compound, space group, method, remark, result
In3AlAsSb3, "R3m, rhombohedral", PBEsol, -, conventional cell volume (hexagonal axes) 755.1 Å³; number of atoms in the cell 24
TaTiC2, "P4/mmm, tetragonal", optB86b-vdW, -, conventional cell volume (Z = 1) 42.60 Å³; volume per atom 10.65 Å³
NdMn4Al8, I4/mmm, r2SCAN, -, conventional cell volume (26 atoms) 412.4 Å³
ordered Hf0.5Zr0.5C, "I41/amd, tetragonal", AM05, -, conventional cell volume (16 atoms) 199.7 Å³
hexagonal GaInO3, -, LDA, -, conventional cell volume (Z = 2) 114.1 Å³
Eu5BGe3, P63/mcm, PBE+U, -, conventional cell volume (Z = 2) 507.2 Å³; volume per atom 28.18 Å³
cobalt(II) tellurite, "Pnma, orthorhombic", HSE06, not the ground state, conventional cell volume (Z = 4) 242.3 Å³
defect chalcopyrite mercury indium selenide, -, BLYP, -, conventional cell volume (Z = 2) 465.1 Å³; volume per atom 33.22 Å³
Sc3InO, Pm-3m, r2SCAN, -, conventional cell volume 87.16 Å³; number of atoms in the cell 5
Ruddlesden–Popper TiNdNaO4, "P4/nmm, tetragonal", r2SCAN, -, conventional cell volume 180.5 Å³; number of atoms in the cell 14; volume per atom 12.89 Å³
Ga2Sc3N5, "I-4m2, tetragonal", PET-MAD-S 1.6+D3(BJ) (machine-learned potential), -, conventional cell volume 260.2 Å³; number of formula units Z 2
ZnBeSe4C4N4, "P21, monoclinic", r2SCAN, -, conventional cell volume (28 atoms) 648.8 Å³; volume per atom 23.17 Å³
Am4YN5, "I4/m, tetragonal", r2SCAN, -, conventional cell volume 308.6 Å³; number of atoms in the cell 20
RbMnTe2, I-4m2, PET-OMat-S (machine-learned potential), -, conventional cell volume (8 atoms) 282.2 Å³
antiperovskite Ba3SnO, Pm-3m, PBEsol, -, conventional cell volume 156.5 Å³; number of formula units Z 1; volume per atom 31.30 Å³
AlB2-type YB2, P6/mmm, HSE06, -, conventional cell volume (Z = 1) 35.96 Å³